Simulation summary

Crystal & Space group & System & Method & Remark & Result \\
\hline
ordered SnS$_{0.25}$Se$_{0.25}$Te$_{0.5}$ & Pm & - & r2SCAN+rVV10 & - & formation energy -0.37 eV per atom \\
ZrTa2Te6 & C2/m & - & r2SCAN+rVV10 & - & quadrupole coupling size (Ta) 1403 MHz; highest NQR line (Ta) 299 MHz \\
Ca2PI & P3m1 & - & DFT (PBEsol) & without LO-TO splitting & highest zone-center phonon frequency 258 cm⁻¹ \\
orthorhombic Sc$_{5}$Rh$_{6}$Al intermetallic & Immm & - & r2SCAN meta-GGA & - & shear modulus 70.2 GPa; Young's modulus 184 GPa; Poisson ratio 0.31; density 7.54 g/cm³; hydrostatic bulk modulus 159 GPa; universal anisotropy index 0.07 \\
double perovskite lanthanum magnesium titanate & - & $\mathrm{Ti_{Mg}}$, Δμ at the growth limit of lowest defect ΔH$_{f}$ & r2SCAN with HSE06 band edges & - & formation energy with Fermi level at valence band top (charge +2) -7.93 eV; formation energy with Fermi level at valence band top (charge +1) -4.01 eV; formation energy with Fermi level at valence band top (charge 0) 0.16 eV; formation energy with Fermi level at valence band top (charge -1) 4.54 eV; formation energy with Fermi level at valence band top (charge -2) 9.49 eV \\
orthorhombic DyAsTe & Pnma & - & r2SCAN meta-GGA & - & elastic constant (C44) 48.2 GPa; elastic constant (C55) 41.2 GPa; elastic constant (C66) 69.3 GPa \\
orthorhombic C$_{2}$H$_{6}$O$_{6}$Sr & P2$_{1}$2$_{1}$2$_{1}$ & - & r2SCAN+rVV10 shifted to the HSE06 gap & - & refractive index at long wavelengths 1.54; electronic permittivity 2.36; refractive index at 589 nm 1.55; birefringence at long wavelengths 0.063; birefringence at 589 nm 0.068; Abbe number 65 \\
monoclinic ScNb$_{5}$Ru$_{6}$ intermetallic & P2/m & - & r2SCAN meta-GGA & - & states at the Fermi level 0.80 per eV per atom \\
tetragonal titanium zirconium vanadium germanide Ti$_{2}$ZrVGe$_{2}$ & P$\bar{4}$m2 & -0.5% (001) biaxial strain & DFT (PBEsol) & - & lowest optical phonon at the zone centre (negative if imaginary) 109.8 cm⁻¹ \\
rhombohedral Cs$_{3}$Rb$_{2}$AuBi$_{2}$ intermetallic & R$\bar{3}$m & - & r2SCAN shifted to the HSE06 gap with spin–orbit coupling & - & refractive index at 589 nm (across c) 3.06; refractive index at 589 nm (along c) 4.05 \\
monoclinic thallium mercury telluride Tl$_{2}$HgTe$_{2}$ & P2$_{1}$/m & - & HSE06 hybrid DFT & - & computed band gap 0.00 eV \\
rhombohedral BaGe$_{7}$P$_{12}$ & R$\bar{3}$ & temp. 300 K & r2SCAN meta-GGA & - & cubic forces at classical thermal displacements percent of harmonic 16; four phonon percent of heat carrying phonons scattering 10; tunnelling percent of conductivity 4 \\
orthorhombic lead indium oxide PbIn$_{2}$O$_{4}$ & Pnma & - & r2SCAN+rVV10 & - & density 8.84 g/cm³; cohesive energy 4.52 eV/atom \\
tetragonal mercuric sulfide & P4$_{2}$/mnm & - & r2SCAN+rVV10 & - & states at Fermi level with spin-orbit coupling 0.002 per eV per atom \\
hexagonal lanthanum copper gallium selenide La$_{3}$CuGaSe$_{7}$ & P6$_{3}$ & - & r2SCAN+rVV10 & - & plasma frequency 1.35 eV; rms Fermi velocity 1.93 ×10⁵ m/s; resistivity times mean free path 57.1 ×10⁻¹⁶ Ω m²; lowest plasma frequency 1.26 eV; highest plasma frequency 1.51 eV; resistivity times mean free path along best axis 48.8 ×10⁻¹⁶ Ω m² \\
Tl2GeSe3 & P-1 & -0.75% biaxial strain in the (001) plane & HSE06 hybrid DFT & - & mean electron effective mass 0.40 electron masses \\